DFT results

Ba2CaSnTe4 in P2/m was studied in r2SCAN+rVV10 and r2SCAN, where its hole Fröhlich coupling constant equals 2.12, its h⁺ polaron binding energy equals 35 meV, its polaronic hole mass equals 1.0 m0 and its effective longitudinal optical phonon frequency equals 16 meV.
Within r2SCAN+rVV10 and r2SCAN, C<sub>10</sub>H<sub>12</sub>Nd<sub>2</sub>O<sub>14</sub> in P-1, #2 is found to have a hole Fröhlich coupling constant of 7.83 and an effective longitudinal optical phonon frequency of 51 meV.
ScIn<sub>3</sub>S<sub>6</sub> in R3, #146 was studied in r2SCAN meta-GGA, where its hole Fröhlich coupling constant equals 1.57, its h⁺ polaron binding energy equals 60 meV, its polaronic hole mass equals 1.4 m0 and its effective longitudinal optical phonon frequency equals 38 meV.
Within r2SCAN+rVV10 and r2SCAN, WTeSe in P-6m2, #187 is found to have a hole Fröhlich coupling constant of 0.044, a h⁺ polaron binding energy of 1.2 meV and a polaronic hole mass of 0.64 m0.